HSE06 predicts that the F_O-Ti_Al associate in α-Al₂O₃ has a M_tot (q = +2) of 0 Bohr magnetons, a M_tot (q = +1) of 1 Bohr magnetons, a M_tot (q = 0) of 2 Bohr magnetons and a M_tot (q = -2) of 2 Bohr magnetons. HSE06 gives the Be_Ga-O_As associate in ZB GaAs (remark: the host may rearrange around Be_Ga–O_As(-2)) a M_tot (q = -2) of 0 Bohr magnetons.